DFT results

* Co(NO₃)₂·2H₂O (P2₁/c): r2SCAN+U+rVV10 Pugh ratio (K/G) 1.64, longitudinal elastic wave velocity (vl) 4.49 km s⁻¹, transverse elastic wave velocity vt 2.60 km s⁻¹, mean sound speed 2.89 km s⁻¹, TD 409 K, minimum lattice contribution to the thermal conductivity 1.2 W/m-K
* Mn3Co4Ga (I4/mmm), (114) surface: r²SCAN E_surf 2.25 J m-2
* Ag3ZrNbS5 (Cm): r2SCAN+rVV10 ΔEf -0.85 eV per atom
* Ra₂ScUO₆ (Fm3̄m): r2SCAN+U highest pure quadrupole resonance frequency of oxygen 0.006 MHz
* Fe₃CoGa (Cm), u: 4.0, double counting: fixed, bands: r2scan, kelvin: 600: r2SCAN+DMFT at 600 K with U = 4 eV and a fixed double counting magnetic-ion character at the poorer band edge in DMFT, set to 0 if gapless or if a wide band determines the gap 0.00 %
* GaAlTe₂ (P6̄m2): r2SCAN+rVV10 first-neighbor distance r(Ga–Ga) 2.43 Å, first-neighbor distance r(Al–Al) 2.56 Å, shortest Al–Te bond length 2.67 Å, shortest Ga–Te bond length 2.67 Å
* Ti₄MnBi₂ (I4/mcm): r²SCAN bulk modulus 82 GPa
* Ni5Zn2AlB2 (P4/mbm): r²SCAN Zn-site Vzz -0.72 ×10²¹ V/m², ηQ(Zn) 0.76, modulus of the zinc nuclear quadrupole coupling e²Qq/h 2.12 MHz, highest pure quadrupole resonance frequency of zinc 0.584 MHz, Al-site Vzz 0.07 ×10²¹ V/m², ηQ(Al) 0.00
* Pnma PtSi(101) on C2/m CuAl(11-2): r2SCAN+rVV10 work of separation 2.60 J m-2, shortest interatomic distance across the interface 2.35 Å, contact potential difference Φ(PtSi) − Φ(CuAl) 0.698 eV
* Ba₂Ag₃BiSb₄ (P4̄m2): r2SCAN+rVV10 calculated SOC-corrected band gap 0.00 eV
* Rh₂Cm₅O₁₂ (C2/m): r²SCAN calculated SOC-corrected band gap 0.00 eV
* MgNiPdZn (F4̄3m): r²SCAN Ni 3d projected DOS at the Fermi level (states/eV per Ni atom) 0.66, Pd 4d projected DOS at the Fermi level (states/eV per Pd atom) 0.24, Zn 3d projected DOS at the Fermi level (states/eV per Zn atom) 0.007
* Na2ThSb2 (P-3m1): r²SCAN ΔEf -0.82 eV per atom
* Zn7S6Te (R3m): r²SCAN cell length a 3.885 Å, unit cell dimension c 66.68 Å
* YGeTaO₆ (P312), under biaxial strain of -3% in the (0001) plane, other dimensions fixed: HSE (remark: doubtful) directionally averaged hole effective mass (harmonic mean) 1.937 m_0
* NiAs-type NbS, under biaxial strain of +3% in the (101̄0) plane, other dimensions fixed: GGA-PBEsol electronic density of states near the Fermi level (within about 0.2 eV) 0.716 states/eV per atom, ⟨vF⟩ 4.907 10⁵ m/s, total energy per atom referenced to zero strain 36.86 meV per atom, ⟨σ∥⟩ (tension positive) 12.15 GPa
* La3S4 (I-43d): HSE isotropic shear modulus 22.0 GPa, tensile modulus (isotropic) 60.7 GPa, isotropic transverse contraction ratio 0.379, single-crystal elastic constant C11 104 GPa, single-crystal elastic constant C12 73.5 GPa, single-crystal elastic constant C13 73.5 GPa
* Ba2CaBi2CuF14 (C2/c): r2SCAN shifted to the HSE06 gap long-wavelength refractive index 1.56, high-frequency dielectric constant ε∞ 2.43, index of refraction n for 589 nm light 1.57, static electronic birefringence 0.010, 589 nm birefringence 0.011, Abbe number 75
* K₃Cd₂SbO₆ (C2/m), Mn_Sb, Δμ at the growth limit of lowest defect ΔHf: r2SCAN with HSE06 band edges defect formation energy at the valence band maximum (q = +2) 2.07 eV, defect formation energy at the valence band maximum (q = +1) 1.66 eV, defect formation energy at the valence band maximum (q = 0) 2.46 eV, defect formation energy at the valence band maximum (q = -1) 3.78 eV
* CaIrAl₂ (Cmcm): r²SCAN density of states at the Fermi level 0.43 per eV per atom
* Nb₄MoCN₄ (P3m1), neutral N_C, 40-atom cell, chemical potentials of the pure elements: HSE (remark: doubtful: it includes the strain energy of another functional's geometry) formation energy E_f -0.90 eV
* Sr₂ZrSnO₆ (Fm3̄m): HSE high-frequency dielectric constant ε∞ 3.79, refr. index 1.95, optical birefringence 0.000, normal-incidence reflectance below the band gap 0.103, electronic polarizability volume 15.9 Å³ per formula unit
* ZnSn2F6 (P21/c), at 300 K: r²SCAN lattice thermal conductivity κL 0.87 W/m-K, κL (isotopically pure) 0.87 W/m-K, κph with boundary scattering for 100 nm grains 0.79 W/m-K, lattice contribution to the thermal diffusivity 0.43 mm²/s, volumetric heat capacity at constant volume 2.02 MJ/(m³ K), heat-capacity-weighted anharmonic linewidth (% of frequency) 6.4
* BaCa3Ge2 (Pmc21): r²SCAN mean onsite force constant of the barium atoms 55 N/m, mean onsite force constant of the calcium atoms 59 N/m, mean onsite force constant of the germanium atoms 63 N/m